DFT results

crystal; space group; functional; remark; result
Ta3V; Fm-3m; PBE; -; volume of the unit cell (Z = 4) 274.8 Å³
Ni₂GeSi; P2₁, monoclinic; PET-OMat-S (machine-learned potential); -; "volume of the unit cell 98.63 Å³; number of formula units Z 2"
CsSn₂Cl₅; I4/mcm, tetragonal; r²SCAN+rVV10; -; unit cell volume (Z = 4) 961.3 Å³
K₂Ti₄Mn₂O₁₃; C2/m, monoclinic; PBE+U; -; "unit cell volume 543.5 Å³; number of formula units Z 2; volume per atom 12.94 Å³"
ScZn₂Ga; P4/mmm, tetragonal; PBEsol; -; "cell volume V 64.29 Å³; number of formula units Z 1"
BaMgIn₃; I-4m2, tetragonal; PBEsol; -; "unit cell volume 285.3 Å³; number of atoms in the cell 10"
CrCl3; P3212; rVV10; doubtful: the cell's symmetry or starting geometry may have kept it from a lower structure; unit cell volume (Z = 6) 577.6 Å³
LiCo₂Si; Fm-3m, cubic; AM05; -; unit cell volume (Z = 4) 157.2 Å³